1. Tb14As4Se15 (P1): r2SCAN+rVV10 volume 27.9 Å³ per atom
2. hexagonal NbCoAl (P$\bar{6}$2m): SevenNet-l3i5 (machine-learned potential) (remark: doubtful: it relaxed to a cell whose proportions differ from the given one's by over 8%) shear modulus (Hill average) 32.79 GPa, Young's modulus (Hill average) 93.05 GPa, elastic constant C11 246.8 GPa, elastic constant C12 170.7 GPa, elastic constant C13 186.1 GPa, elastic constant C33 185.5 GPa
3. tetragonal CsNaH$_2$ (P4/nmm): r²SCAN electron mass (in the ab plane) 0.52 m_e, electron mass (along c) 0.50 m_e
4. monoclinic bismuth sulphate (Bi$_2$(SO$_4$)$_3$) (C2/c): r²SCAN percent change of axes for 1 percent of volume (a) 0.26, percent change of axes for 1 percent of volume (b) 0.17, percent change of axes for 1 percent of volume (c) 0.57
5. tetragonal LiYO$_2$ (P4/nmm): rev-vdW-DF2 extinction coefficient at 193 nm 0.758
6. rhombohedral Ca$_3$Mg$_2$Ni$_{13}$ (R$\bar{3}$m): r²SCAN resistivity times mean free path along worst axis 18.9 ×10⁻¹⁶ Ω m², spin polarisation of current 17 %
7. C5H12Se4 (I-4): HSE06 calculated smallest direct gap 4.701 eV
8. TaRuPd2 (P4/mmm): r²SCAN states at the Fermi level 0.77 per eV per atom